Simulation summary

Formula, Space group, Functional, Remark, Result
Bi4Si3O12, I-43d, r2SCAN+rVV10, -, M_tot 0.00 μB per formula unit
rutile chromium dioxide, "P42/mnm, No. 136", LAK, -, magnetic moment per formula unit 2.00 μB
RbVTeO6, P41, DFT-r2SCAN, -, total spin moment 0.00 μB/formula unit
tetragonal SrVAlS4, "P4/nbm, No. 125", SCAN, another spin order may be lower, magnetic moment per formula unit 2.00 μB
monoclinic MgAg3Sn, "P21/m, No. 11", DFT-r2SCAN, -, net magnetic moment 0.00 μB per formula unit
MnWSiS6, P1, r2SCAN+rVV10, -, total spin moment 0.00 μB/formula unit
Tl3Zn2MnF9, P-3m1, r2SCAN+U, -, total spin moment 0.00 μB per formula unit
orthorhombic CoCu2Al, "Cmmm, No. 65", DFT-PBE, another spin order may be lower, net moment 1.44 μB/formula unit
monoclinic CrWO4, "C2/m, No. 12", DFT-r2SCAN, -, total magnetic moment 0.00 μB per formula unit
tetragonal Fe4ZnAl3, "I4/mmm, No. 139", revTPSS, -, magnetic moment 0.00 μB/formula unit
trigonal germanium dioxide, "P-31m, No. 162", r2SCAN+rVV10, -, total spin moment 0.00 μB per formula unit
monoclinic Mn5GeSb2, "P21/m, No. 11", DFT-r2SCAN, the magnetic order is undecided, magnetic moment 0.00 μB/formula unit
orthorhombic Ni2MnO4, "Imma, No. 74", r2SCAN+U, the magnetic order is undecided, total magnetic moment 1.00 μB/formula unit
monoclinic MgNiTi4N6, "P21/m, No. 11", DFT-r2SCAN, the magnetic order is undecided, total magnetic moment per formula unit 0.62 μB
tetragonal MnFe2CuTe4, "P-42m, No. 111", AM05, not the ground state, total spin moment 5.99 μB/formula unit
tetragonal TiCoBe2, "I4/mmm, No. 139", DFT-r2SCAN, -, magnetic moment 0.00 μB/formula unit
tetragonal CeTeCl, "P4/nmm, No. 129", DFT-PBEsol, other calculations of this phase find no net moment, total magnetic moment per formula unit 0.98 Bohr magnetons
monoclinic Sc3AgN, "C2/c, No. 15", DFT-r2SCAN, -, total spin moment 0.00 μB per formula unit
Ga5As3Se3, Cm, DFT-r2SCAN, -, net magnetic moment 0.00 μB per formula unit
orthorhombic Fe5BiSe4, "Immm, No. 71", DFT-PBEsol, not the ground state; doubtful: it relaxed to a cell whose proportions differ from the given one's by over 8%, magnetic moment 12.99 μB per formula unit
monoclinic CaBiS2I, "C2/m, No. 12", r2SCAN+rVV10, -, total magnetic moment 0.00 μB per formula unit
rhombohedral SrLaGaTiO6, "R3, No. 146", DFT-r2SCAN, -, total spin moment 0.00 μB/formula unit
orthorhombic KCuP3, "Cmmm, No. 65", DFT-r2SCAN, -, magnetic moment per formula unit 0.00 μB
rhombohedral WMoS4, "R-3m, No. 166", r2SCAN+rVV10, -, magnetic moment per formula unit 0.00 μB
cubic titanium dioxide, "Im-3m, No. 229", r2SCAN+U, -, magnetic moment 0.00 μB per formula unit
tetragonal CoNiCu, "P4/nmm, No. 129", DFT-r2SCAN, -, total magnetic moment 2.39 μB per formula unit
hexagonal iron diboride, "P6/mmm, No. 191", OFR2, -, magnetic moment 0.69 μB/formula unit
Y2Nb2Ge2C, I4/mmm, DFT-r2SCAN, -, magnetic moment 0.29 μB per formula unit
RbK3VO4, P-1, PBE+U, another spin order may be lower, magnetic moment per formula unit 1.00 μB
orthorhombic Li2ReCl6, "Pnnm, No. 58", DFT-r2SCAN, -, magnetic moment per formula unit 0.00 μB
monoclinic Sc2RuSi2, "C2/m, No. 12", DFT-r2SCAN, -, magnetic moment 0.00 μB/formula unit
cubic NbCuCo4, "F-43m, No. 216", DFT-r2SCAN, -, total spin moment 5.59 μB/formula unit